crystal  space group  method  net moment [μB/atom]
NaGeAsO₅  C2/c  PBEsol  0.00
SrBa₂BN₃  P4mm  r2SCAN+rVV10  0.00
MgCa₂F₆  P312  r2SCAN  0.00
RuOClF₂  P4₂/mnm  r2SCAN+rVV10  0.00